According to r2SCAN meta-GGA, Sc2MgIn (space group Cmcm, no. 63) has a formation energy relative to the convex hull of 0.0 meV atom⁻¹, a cohesive energy Ec of 3.40 eV atom⁻¹, a Fermi-level density of states of 0.59 per eV per atom, a γ_bare of 5.52 mJ/(mol K²) and a mass per unit volume of 4.24 g/cm³.

According to PBEsol+DMFT, CrHf2NbN4 (space group C2/m, no. 12) (on the lattice of CrTi2NbN4) has a Sommerfeld coefficient γ of 15.728 mJ/(mol K²).

According to r2SCAN meta-GGA, RbZn2(BO3)Br2 (space group R32, no. 155) has a phonon entropy Sph(50 K) of 54.9 J/(mol K), a phonon entropy Sph(100 K) of 119.7 J/(mol K), a phonon entropy Sph(200 K) of 214.2 J/(mol K), a phonon entropy Sph(298 K) of 279.9 J/(mol K), a phonon entropy Sph(600 K) of 413.1 J/(mol K) and a phonon entropy Sph(1000 K) of 521.1 J/(mol K).

At the PBEsol+DMFT level, TiIrPtNi (space group Pmmm, no. 47) shows a Sommerfeld coefficient γ of 11.604 mJ/(mol K²).

At the PBEsol+DMFT at 600 K with a fixed double counting level, Ti5N2 (space group C2/c, no. 15) shows a proportion of states on the magnetic ions at the poorer edge of the DMFT band gap, defined as 0 if the gap is absent or set by a broad band of 0.00 % and an electronic heat capacity coefficient by DMFT of 11.69 mJ/(mol K²).

According to r2SCAN meta-GGA, Zr3Cu4Si2 (space group P-62m, no. 189) has a formation energy relative to the convex hull of 0.0 meV atom⁻¹, a cohesive energy Ec of 5.23 eV atom⁻¹, a Fermi-level density of states of 0.37 per eV per atom, a γ_bare of 7.92 mJ/(mol K²) and a mass per unit volume of 7.00 g/cm³.

At the PET-MAD, harmonic, at constant volume, on a structure that the potential relaxed and DFT didn't level, ZnHf2O5 (space group Pnma) shows a MLIP harmonic CV(298 K) of 152.8 J/(mol K).

According to r2SCAN meta-GGA, Ba2Zn4Al3Sn (space group P-4m2, no. 115) has a formation energy relative to the convex hull of 74 meV atom⁻¹, a cohesive energy Ec of 2.69 eV atom⁻¹, a Fermi-level density of states of 0.40 per eV per atom, a γ_bare of 9.4 mJ/(mol K²), a mass per unit volume of 5.26 g/cm³ and a formation enthalpy with spin-orbit coupling of -0.293 eV atom⁻¹.

At the r2SCAN meta-GGA level, FePd5Ag2 (space group I4/mmm, no. 139) shows a formation energy relative to the convex hull of 13 meV atom⁻¹, a cohesive energy Ec of 3.97 eV atom⁻¹, a Fermi-level density of states of 0.54 per eV per atom, a γ_bare of 10.16 mJ/(mol K²) and a mass per unit volume of 10.96 g/cm³.

According to PBEsol+DMFT, ordered Ta1.5Nb0.5Mn (space group Fmm2, no. 42) has a Sommerfeld coefficient γ of 11.508 mJ/(mol K²).

According to r2SCAN meta-GGA, Y3Mg3Cu2Ga (space group P-62m) has a formation energy relative to the convex hull of 61 meV atom⁻¹, a cohesive energy Ec of 3.41 eV atom⁻¹, a Fermi-level density of states of 0.68 per eV per atom, a γ_bare of 14.31 mJ/(mol K²) and a mass per unit volume of 4.52 g/cm³.

At the r2SCAN meta-GGA level, Sr2Pd3Pt (space group R-3m, no. 166) shows a formation energy relative to the convex hull of 0.0 meV atom⁻¹, a cohesive energy Ec of 4.33 eV atom⁻¹, a Fermi-level density of states of 0.48 per eV per atom, a γ_bare of 6.78 mJ/(mol K²), a mass per unit volume of 9.49 g/cm³ and a formation enthalpy with spin-orbit coupling of -0.724 eV atom⁻¹.

According to r2SCAN+rVV10, non-crystalline Ga–Ge–Se (8 at.% Ga, 11 at.% Ge and 81 at.% Se) (remark: a learned potential made the glass) has a vibrational contribution to the entropy at room temperature of 5.03 k_B per atom and a zero-point energy (ZPE) of 26.5 meV atom⁻¹.

At the PBEsol+DMFT level, Ti3Al (space group P63/mmc) shows a Sommerfeld coefficient γ of 7.784 mJ/(mol K²).

According to r2SCAN meta-GGA, Sc5TaN6 (space group C2/m, no. 12) has a formation energy relative to the convex hull of 0.0 meV atom⁻¹, a cohesive energy Ec of 6.81 eV atom⁻¹, a Fermi-level density of states of 0.19 per eV per atom, a γ_bare of 5.5 mJ/(mol K²), a mass per unit volume of 6.10 g/cm³ and a formation enthalpy with spin-orbit coupling of -2.076 eV atom⁻¹.

At the r2SCAN meta-GGA level, Y3PtIn5 (space group P-62m, no. 189) shows a formation energy relative to the convex hull of 0.0 meV atom⁻¹, a cohesive energy Ec of 4.13 eV atom⁻¹, a Fermi-level density of states of 0.27 per eV per atom, a γ_bare of 5.76 mJ/(mol K²), a mass per unit volume of 7.95 g/cm³ and a formation enthalpy with spin-orbit coupling of -0.790 eV atom⁻¹.

According to r2SCAN meta-GGA, Y4InGa12 (space group Im-3m, no. 229) has a formation energy relative to the convex hull of 47 meV atom⁻¹, a cohesive energy Ec of 3.62 eV atom⁻¹, a Fermi-level density of states of 0.44 per eV per atom, a γ_bare of 17.5 mJ/(mol K²) and a mass per unit volume of 6.49 g/cm³.

According to r2SCAN meta-GGA, MgTeO4 (space group Cmmm, no. 65) has a molar heat capacity at constant volume at 50 K of 9.6 J/(mol K), a molar heat capacity at constant volume at 100 K of 34.2 J/(mol K), a molar heat capacity at constant volume at 200 K of 79.2 J/(mol K), a molar heat capacity at constant volume at 298 K of 106.2 J/(mol K), a molar heat capacity at constant volume at 600 K of 135.6 J/(mol K) and a molar heat capacity at constant volume at 1000 K of 144.6 J/(mol K).

According to r2SCAN meta-GGA, Y4Cu5As8 (space group Amm2, no. 38) has a formation energy relative to the convex hull of 42 meV atom⁻¹, a cohesive energy Ec of 4.30 eV atom⁻¹, a Fermi-level density of states of 0.13 per eV per atom, a γ_bare of 5.3 mJ/(mol K²) and a mass per unit volume of 6.79 g/cm³.

According to r2SCAN meta-GGA, MgRh2Zn6 (space group C2/m, no. 12) has a formation energy relative to the convex hull of 82 meV atom⁻¹, a cohesive energy Ec of 2.69 eV atom⁻¹, a Fermi-level density of states of 0.31 per eV per atom, a γ_bare of 6.66 mJ/(mol K²) and a mass per unit volume of 8.21 g/cm³.

According to r2SCAN meta-GGA, PdAg3 (space group I4/mmm, no. 139) has a formation energy relative to the convex hull of 0.0 meV atom⁻¹, a cohesive energy Ec of 3.25 eV atom⁻¹, a Fermi-level density of states of 0.26 per eV per atom, a γ_bare of 2.44 mJ/(mol K²) and a mass per unit volume of 10.76 g/cm³.

According to PET-MAD, harmonic, on a structure that the potential relaxed and DFT didn't, In2SnO4 (space group P2_1/c, no. 14) has an upper-to-lower edge frequency ratio of the lowest phonon band gap (machine-learning potential, 1 if no gap) of 1, a ZPE (MLIP) of 56.8 meV atom⁻¹ and a vibrational contribution to the entropy at T = 298 K (ML potential) of 164.5 J/(mol K).

According to r2SCAN meta-GGA, CuMg3Sn2S8 (space group Imm2, no. 44) has a phonon entropy Sph(50 K) of 34 J/(mol K), a phonon entropy Sph(100 K) of 116 J/(mol K), a phonon entropy Sph(200 K) of 277 J/(mol K), a phonon entropy Sph(298 K) of 398 J/(mol K), a phonon entropy Sph(600 K) of 629 J/(mol K) and a phonon entropy Sph(1000 K) of 805 J/(mol K).

According to r2SCAN meta-GGA, Sr2Zn6In (space group P-3m1, no. 164) has a formation energy relative to the convex hull of 78 meV atom⁻¹, a cohesive energy Ec of 1.89 eV atom⁻¹, a Fermi-level density of states of 0.40 per eV per atom, a γ_bare of 8.37 mJ/(mol K²) and a mass per unit volume of 5.97 g/cm³.